Computed values

Ba3Bi3Sc [Cmce, #64], Ag at the Sc position (Ag_Sc) / the study of a defect (r2SCAN+rVV10, along one configuration coordinate) / full width at half maximum of the defect emission at room temperature: 0.22 eV / total Huang-Rhys (HR) factor of the defect centre: 15.0
FePt2 [I4/mmm, #139] / PBEsol / electron-phonon resistivity at 300 K: 4.2 μΩ·cm